Computed values

Q: What does optB86b-vdW give for Ra2N (R-3m)?
A: The unit cell volume (hexagonal axes) is 333.4 Å³, the number of formula units Z is 3 and the volume per atom is 37.04 Å³.

Task: estimate the PBEsol result for Ni₄ZnAl (C2/m).
Answer: unit cell volume 134.1 Å³ and number of atoms in the cell 12

Task: estimate the r2SCAN+D3(BJ) result for Cu₃SnO₄ (I4mm).
Answer: unit cell volume 225.4 Å³ and number of atoms in the cell 16

Q: What does AM05 give for GaNbO₄ (I4̄m2)?
A: The unit cell volume is 148.9 Å³, the number of formula units Z is 2 and the volume per atom is 12.41 Å³.

Task: estimate the PBEsol result for CaTi₄Sn₃O₁₂ (P1̄).
Answer: unit cell volume (Z = 2) 567.2 Å³ and volume per atom 14.18 Å³

Task: estimate the PBEsol result for Zr₂HfCN₂ (I4/mmm).
Answer: unit cell volume 143.5 Å³ and number of formula units Z 2

Q: What does vdW-DF3-opt1 give for PtB (P6₃/mmc)?
A: The unit cell volume is 43.78 Å³, the number of atoms in the cell is 4 and the volume per atom is 10.95 Å³.

Q: What does PBEsol give for Rb2ZrI6 (Fm-3m)?
A: The unit cell volume (Z = 4) is 1497 Å³ and the volume per atom is 41.57 Å³.

Q: What does r2SCAN+U give for Fe₁₁Cr(CO₃)₁₂ (P1̄)?
A: The unit cell volume is 589.8 Å³ and the number of atoms in the cell is 60.

Q: What does r2SCAN give for Ba₂Sb₂Te₅ (Pnma)?
A: The unit cell volume is 1379 Å³, the number of atoms in the cell is 36 and the volume per atom is 38.30 Å³.

Q: What does r2SCAN give for VCu3 (Fm-3m)?
A: The unit cell volume (Z = 4) is 191.0 Å³ and the volume per atom is 11.93 Å³.

Task: estimate the r2SCAN result for AgHf₂O₃(BO₃) (P2₁/c).
Answer: unit cell volume 453.2 Å³ and number of formula units Z 4